DFT results

[r2SCAN] Ca1 Pt5 Sc4 [P4/mmm, #123]: C11 = 169 GPa, C12 = 104 GPa, C13 = 93.3 GPa, C33 = 200 GPa, C44 = 45.0 GPa, C66 = 55.5 GPa
[r2SCAN] Ba3InRu2O9 [P63/mmc]: C11 = 223 GPa, C12 = 82.8 GPa, C13 = 87.5 GPa, C33 = 249 GPa, C44 = 45.1 GPa
[r²SCAN+rVV10] C7H7CuNO6 [C2/c, #15]: C11 = 126 GPa, C12 = 46.4 GPa, C13 = 11.3 GPa, C22 = 126 GPa, C23 = 22.9 GPa, C33 = 27.5 GPa
[r2SCAN] TiSn2V2S6 [C2/m]: C11 = 107 GPa, C12 = 19.1 GPa, C13 = 23.7 GPa, C22 = 115 GPa, C23 = 39.3 GPa, C33 = 119 GPa
[r2SCAN] Cu1 Mg31 O32 [Pm-3m, #221]: C11 = 253 GPa, C12 = 118 GPa, C44 = 153 GPa
[r2SCAN] Ti2MnRh [P4/mmm]: C11 = 394 GPa, C12 = 109 GPa, C13 = 114 GPa, C33 = 394 GPa, C44 = 79.1 GPa, C66 = 78.2 GPa
[r2SCAN] Ge2 Y1 [Cm, #8]: C11 = 115 GPa, C12 = 61.5 GPa, C13 = 27.1 GPa, C22 = 146 GPa, C23 = 33.8 GPa, C33 = 159 GPa
[r2SCAN] Ba3 Gd2 O7 [I4/mmm, #139]: C11 = 176 GPa, C12 = 53.1 GPa, C13 = 53.9 GPa, C33 = 181 GPa, C44 = 41.9 GPa, C66 = 43.3 GPa
[r²SCAN+rVV10] C12H14N2NiO4 [C2/c, #15]: C44 = 20.5 GPa, C55 = 21.5 GPa, C66 = 7.6 GPa, C15 = 13.5 GPa, C25 = 13.7 GPa, C35 = 3.6 GPa
[r2SCAN] B3AsO6 [C2]: C46 = -5.9 GPa
[r2SCAN] Hf2 Ni4 Sb4 Ti1 [I-42m, #121]: C11 = 222 GPa, C12 = 74.3 GPa, C13 = 71.8 GPa, C33 = 224 GPa, C44 = 66.8 GPa, C66 = 72.7 GPa
[r²SCAN+rVV10] La1 Pd1 Sc1 Te3 [P2_1/m, #11]: C11 = 78.3 GPa, C12 = 35.8 GPa, C13 = 45.7 GPa, C22 = 112 GPa, C23 = 45.4 GPa, C33 = 72.1 GPa
[r²SCAN+U] O8 W3 [Cmmm, #65]: C44 = 89.6 GPa, C55 = 71.3 GPa, C66 = 166 GPa
[r2SCAN] Ga1 Ge5 Hf1 Mn6 [P6mm, #183]: C11 = 282 GPa, C12 = 69.0 GPa, C13 = 71.7 GPa, C33 = 306 GPa, C44 = 82.3 GPa
[r2SCAN] Ir3 Se2 Te4 [C2/m, #12]: C44 = 56.1 GPa, C55 = 68.6 GPa, C66 = 52.3 GPa, C15 = -18.0 GPa, C25 = 6.1 GPa, C35 = -5.7 GPa
[r2SCAN] B2 Ba2 Cl1 O6 Yb1 [P2_1/m, #11]: C11 = 180 GPa, C12 = 45.0 GPa, C13 = 53.4 GPa, C22 = 164 GPa, C23 = 55.5 GPa, C33 = 86.9 GPa
[r2SCAN] Mo1 N4 Sr3 [Pmn2_1, #31]: C44 = 39.3 GPa, C55 = 41.7 GPa, C66 = 1.9 GPa
[r2SCAN] Mn1 Pt4 Zn5 [Pmma, #51] (remark: elastically unstable): C44 = 67.6 GPa, C55 = -28.3 GPa, C66 = 72.3 GPa
[r2SCAN] Ir1 Ni2 Ta2 [P4/mbm, #127]: C11 = 453 GPa, C12 = 181 GPa, C13 = 195 GPa, C33 = 412 GPa, C44 = 139 GPa, C66 = 147 GPa
[r2SCAN] Ag2 In2 S6 Sn1 [C2/m, #12]: C11 = 107 GPa, C12 = 37.2 GPa, C13 = 34.3 GPa, C22 = 118 GPa, C23 = 25.9 GPa, C33 = 80.4 GPa
[r²SCAN+rVV10] hafnium disulphide [R-3m, #166]: C11 = 149 GPa, C12 = 28.6 GPa, C13 = 9.3 GPa, C33 = 33.4 GPa, C44 = 4.6 GPa, C14 = -1.3 GPa
[r2SCAN] Ga2 Ru3 Y5 [I2_13, #199]: C11 = 137 GPa, C12 = 64.6 GPa, C44 = 37.2 GPa
[r2SCAN] TmPt2B [P6222]: C11 = 269 GPa, C12 = 141 GPa, C13 = 140 GPa, C33 = 243 GPa, C44 = 49.7 GPa
[r2SCAN] Ag3 Pd1 Ti8 [P4/mmm, #123]: C11 = 219 GPa, C12 = 45.7 GPa, C13 = 113 GPa, C33 = 159 GPa, C44 = 78.9 GPa, C66 = 33.0 GPa
[r2SCAN] As2 P3 S1 Sc6 [C2/m, #12]: C44 = 90.5 GPa, C55 = 63.2 GPa, C66 = 59.5 GPa, C15 = 14.5 GPa, C25 = -7.7 GPa, C35 = -6.1 GPa
[r²SCAN+rVV10 and r²SCAN] molybdenum dibromide dioxide [Cc, #9]: C11 = 31.1 GPa, C12 = 10.6 GPa, C13 = 11.1 GPa, C22 = 77.1 GPa, C23 = 43.0 GPa, C33 = 66.9 GPa
[r2SCAN] B2 Mg1 O6 Sr2 [C2/m, #12]: C11 = 254 GPa, C12 = 76.4 GPa, C13 = 51.5 GPa, C22 = 296 GPa, C23 = 47.0 GPa, C33 = 143 GPa
[r2SCAN] Ag2 Au3 Cu2 Zn4 [P-3m1, #164] (remark: elastically unstable): C11 = 162 GPa, C12 = 113 GPa, C13 = 87.0 GPa, C33 = 152 GPa, C44 = 7.5 GPa, C14 = -23.1 GPa
[r²SCAN+U] Zn2CoWO6 [R3]: C11 = 280 GPa, C12 = 140 GPa, C13 = 103 GPa, C33 = 239 GPa, C44 = 58.3 GPa, C14 = 8.6 GPa
[r²SCAN+rVV10] O13 Sc2 Te5 [P-1, #2]: C24 = 3.5 GPa, C25 = 2.1 GPa, C26 = -12.8 GPa, C34 = -12.5 GPa, C35 = 4.5 GPa, C36 = 5.1 GPa
[r2SCAN] Er3Co2Ge4 [C2/m]: C11 = 163 GPa, C12 = 89.4 GPa, C13 = 43.1 GPa, C22 = 194 GPa, C23 = 43.8 GPa, C33 = 221 GPa
[r2SCAN] ordered Y3AsTe0.5S1.5 [C2/m, #12]: C46 = -11.7 GPa